IrZn16Ge8Si8As31 (space group No. 1) by r²SCANh => net moment per formula unit 0.00 μB
K2SnBi (space group No. 57) by r2SCAN meta-GGA => net moment per formula unit 0.00 μB
Mn2Ga2S5 (space group No. 164) by r2SCAN meta-GGA => net moment per formula unit 0.00 μB
Tl2VCS (space group No. 187) by r2SCAN meta-GGA (remark: another spin order may be lower) => net moment per formula unit 1.01 μB
La3Sc2Mg3 (space group No. 71) by r2SCAN meta-GGA => net moment per formula unit 0.00 μB
Fe2Al3 (space group No. 139) by r2SCAN meta-GGA (remark: doubtful) => net moment per formula unit 0.10 μB
Co2AuCu2In (space group No. 156) by r2SCAN meta-GGA (remark: another spin order may be lower) => net moment per formula unit 2.93 μB
ReFeSi (space group P3m1) by r2SCAN meta-GGA => net moment per formula unit 0.00 μB
CsK2MnSe4 (space group No. 121) by mBJ (remark: another spin order may be lower) => net moment per formula unit 2.0 μB
Ba2V3F12 (space group No. 146) by r2SCAN meta-GGA => net moment per formula unit 3.00 μB
TmNi2OsBe2 (space group No. 65) by DFT-LDA (remark: 4f moments left out) => net moment per formula unit 0.00 μB
Mo9S2 (space group I4/mmm) by r²SCAN+rVV10 => net moment per formula unit 0.00 μB
GeBO2 (space group No. 5) by r2SCAN meta-GGA => net moment per formula unit 0.00 μB
NpTe (space group No. 225) by GGA-PBEsol (remark: other calculations of this phase find no net moment) => net moment per formula unit 4.47 μB
BiCl2F (space group No. 8) by vdW-DF-cx => net moment per formula unit 0.00 μB
Sc6Te3Se2 (space group No. 12) by r2SCAN meta-GGA => net moment per formula unit 0.00 μB